First-principles data

Task: estimate the r2SCAN meta-GGA result for La12Ni6Si (space group Im-3, #204).
Answer: mean Bader effective charge QB of La 0.88 e, mean Bader effective charge QB of Ni -1.36 e and mean Bader effective charge QB of Si -1.98 e

Q: What does r2SCAN meta-GGA give for Ba4InO12Ta2Tl (space group I4_1/a, #88)?
A: The cell volume per atom is 14.7 Å3/atom.

Q: What does r2SCAN+rVV10 give for BiTe5Y5 (space group C2/m, #12)?
A: The C44 is 20.4 GPa, the C55 is 44.9 GPa, the C66 is 20.8 GPa, the C15 is -16.6 GPa, the C25 is 0.8 GPa and the C35 is 17.6 GPa.

Task: estimate the HSE06+SOC result for free carriers (electrons) in H4K2Pt (space group P4_2/mnm, #136).
Answer: (PF/τ)_max (300 K) 19 ×10¹⁰ W/(m K² s), (PF/τ)_max (600 K) 36 ×10¹⁰ W/(m K² s) and (PF/τ)_max (900 K) 49 ×10¹⁰ W/(m K² s)

Q: What does RPA+ on HSE06's orbitals give for the Al–vacancy pair moving on the Ti sublattice in rutile titanium dioxide (net charge -5) (remark: The guest and the vacancy have formal charges of one sign, so they may repel, and be kept together only by the definition; this method missed its lab check)?
A: The activation energy for 3D migration is 1.81 eV.

Task: estimate the r2SCAN with HSE06 band edges result for Si on Al's site in Sr6YAl(BO3)6 (space group R-3).
Answer: (+1/−1) transition level above the valence band 5.38 eV and (+1/−1) transition level below the conduction band 1.44 eV

Q: What does r2SCAN+rVV10 give for BiNpS4Tl2 (space group P2/m, #10)?
A: The average QTAIM atomic volume of Tl is 30.0 Å3, the average QTAIM atomic volume of Bi is 22.1 Å3, the average QTAIM atomic volume of Np is 21.1 Å3 and the average QTAIM atomic volume of S is 28.3 Å3.

Q: What does r2SCAN with HSE06 band edges give for N on O's site in Mg2B2O5 (space group P-1) (site 2i at 0.06 0.86 0.3, in the growth that favours it most)?
A: The formation energy for EF in the middle of the band gap is 1.59 eV.